crystal & space group & theory & magnetic moment [μB per formula unit] \\
\hline
CsSbSe2 & R-3m, No. 166 & r²SCAN & 0.00 \\